Q: What does DFT-PBEsol give for P substituting for C in TaMo3C2N2 (space group P-6m2) (1 in 8)?
A: The density of states within about 0.4 eV of the Fermi level is 0.265 states/eV per atom.

Task: estimate the DFT-r2SCAN result for La2RuIrIn4 (space group Amm2).
Answer: interband ε2 (3 eV) 17 and interband ε2 (5 eV) 8.4

Q: What does DFT-r2SCAN give for molybdenum substituting for niobium in WC-type niobium nitride (5.56% Mo-doped)?
A: The lattice constant a is 2.948 Å, the lattice constant c is 2.872 Å, the mean distance from the doped site to its 6 nearest neighbours is 2.209 Å and the change in volume per atom is -0.466 %.

Task: estimate the HSE12s result for BaEu2Cu6Al3 (space group C2/m) (+1.2% biaxial strain in the (010) plane).
Answer: density of states within about 0.4 eV of the Fermi level 0.431 states/eV per atom, spin polarisation near the Fermi level -5.50 % and largest spin moment on one atom 7.010 μB